{"formula": "Mn(SO4)2", "sg": "R3", "xc": "r2SCAN+U", "magnetic moment per formula unit [μB]": 3.00}
{"formula": "triclinic VTl2I6O18", "sg": "P-1", "xc": "r²SCAN", "remark": "another spin order may be lower", "magnetic moment per formula unit [μB]": 1.00}
{"formula": "monoclinic strontium iridium oxide Sr2IrO5", "sg": "P21/c", "xc": "HSE06", "magnetic moment per formula unit [μB]": 0.00}
{"formula": "trigonal scandium titanium nitride ScTi4N4", "sg": "P-3m1", "xc": "r²SCAN", "magnetic moment per formula unit [μB]": 0.00}
{"formula": "tetragonal calcium osmium boride CaOs4B4", "sg": "P42/n", "xc": "r²SCAN", "remark": "the magnetic order is undecided", "magnetic moment per formula unit [μB]": 0.96}
{"formula": "MnCu", "sg": "P4/mmm", "xc": "LDA (VWN)", "magnetic moment per formula unit [μB]": 0.00}
{"formula": "TmCo2Ge2", "sg": "I4/mmm", "xc": "r²SCAN", "remark": "4f moments left out", "magnetic moment per formula unit [μB]": 0.00}
{"formula": "Cu2Fe2WS5", "sg": "P-1", "xc": "r2SCAN+rVV10", "magnetic moment per formula unit [μB]": 0.11}
{"formula": "monoclinic calcium chromium tungsten oxide Ca2CrWO6", "sg": "P21/c", "xc": "PBE", "magnetic moment per formula unit [μB]": 2.0}
{"formula": "CuVOTe", "sg": "P4/nmm", "xc": "PBEsol", "remark": "another spin order may be lower", "magnetic moment per formula unit [μB]": 2.09}
{"formula": "hexagonal barium iron rhenium oxide Ba3Fe2ReO9", "sg": "P63/mmc", "xc": "r²SCAN", "remark": "the magnetic order is undecided", "magnetic moment per formula unit [μB]": 0.00}
{"formula": "cubic Pb2NaIO6", "sg": "Pa-3", "xc": "r²SCAN", "magnetic moment per formula unit [μB]": 0.00}
{"formula": "ZnMoO3(TeO3)", "sg": "R3", "xc": "r²SCAN", "magnetic moment per formula unit [μB]": 0.00}
{"formula": "monoclinic CrKF3", "xc": "HSE06", "remark": "other calculations of this phase find no net moment", "magnetic moment per formula unit [μB]": 4.0}
{"formula": "monoclinic In2Cu2TeS3", "sg": "C2", "xc": "r²SCAN", "magnetic moment per formula unit [μB]": 0.00}
{"formula": "MnSnNAs", "sg": "P3m1", "xc": "RPBE", "remark": "another spin order may be lower", "magnetic moment per formula unit [μB]": 2.83}